r2SCAN predicts that BaAg2GeS4 (I222) has an ω_LO,max of 404 cm⁻¹.
r2SCAN+rVV10 predicts that a configurationally random alloy of MgTeSe (25% Se) (P6_3mc) has a mixing energy of 11.5 meV/atom, an interaction parameter Ω of 0.123 eV per shared site, a ρ_calc of 3.69 g/cm^3 and an excess volume relative to Vegard's law of -0.2 %.
r2SCAN predicts that TiMnSb (P4/nmm) (remark: metallic, and in good metals electrons carry most of the heat) has a K/μ of 2.04, a v_l of 4.62 km s⁻¹, a transverse sound velocity of 2.51 km s⁻¹, an average speed of sound of 2.80 km s⁻¹, a θ_D of 316 K and a κ_ph,min of 0.77 W m⁻¹ K⁻¹.
r2SCAN gives Hg5Zn2S7 (I-4m2) a hole conductivity effective mass (directional harmonic mean) of 0.133 m₀.